[CHGNet 0.3.0 (machine-learned potential)] S (space group P3₁21): unit cell volume (3 atoms) = 113.8 Å³, volume per atom = 37.95 Å³
[OFR2] Ni₃In (space group I4/mmm): unit cell volume (8 atoms) = 99.74 Å³, volume per atom = 12.47 Å³
[SevenNet-l3i5 (machine-learned potential)] LiBiO₃ (space group R-3c): unit cell volume (hexagonal axes) = 377.3 Å³, number of formula units Z = 6, volume per atom = 12.58 Å³
[MACE-MPA-0 (a learned potential that was trained on PBE), at its own relaxed structure and not DFT's] cubic CrN: unit cell volume = 69.28 Å³, number of formula units Z = 4
[PET-MAD-S 1.6 (machine-learned potential)] orthorhombic RuB₂: unit cell volume (Z = 2) = 53.73 Å³, volume per atom = 8.955 Å³
[PET-OMat-S (machine-learned potential)] YNiGe₂ (space group R-3m): unit cell volume (hexagonal axes) = 214.0 Å³, number of formula units Z = 3
[GGA-PBEsol] MnFe₂Al₃ (space group Cmmm): unit cell volume (Z = 2) = 172.9 Å³, volume per atom = 14.41 Å³
[r²SCAN] InAgO (space group Cmme) (remark: doubtful: it relaxed to a cell whose proportions differ from the given one's by over 8%): unit cell volume = 227.9 Å³, number of formula units Z = 4, volume per atom = 18.99 Å³
[GGA-PBEsol] Sc₅Co₄Pb (space group P4/mmm): unit cell volume = 164.7 Å³, number of formula units Z = 1, volume per atom = 16.47 Å³
[r²SCAN] IrRhZnSi (space group F-43m): unit cell volume (Z = 4) = 207.2 Å³
[HSEsol] orthorhombic SiSe2 (space group Ibam): unit cell volume (Z = 4) = 354.5 Å³, volume per atom = 29.54 Å³
[HSE] SrTe (space group P63/mmc): unit cell volume = 152.0 Å³, number of atoms in the cell = 4